DFT results

Crystal & Symmetry & Theory & Result \\
\hline
LaScP2 & R-3m & r²SCAN & E_hull 69 meV atom⁻¹; cohesive energy per atom 5.37 eV per atom; D(E_F) 0.08 per eV per atom; unrenormalized Sommerfeld coefficient γ_0 0.80 mJ/(mol K²); mass density 4.41 g/cc \\
Au3In2Sb & Cmcm & r²SCAN & E_hull 4 meV atom⁻¹; cohesive energy per atom 3.14 eV per atom; D(E_F) 0.31 per eV per atom; unrenormalized Sommerfeld coefficient γ_0 4.38 mJ/(mol K²); mass density 11.46 g/cc; ΔH_f (incl. SOC) -0.212 eV per atom \\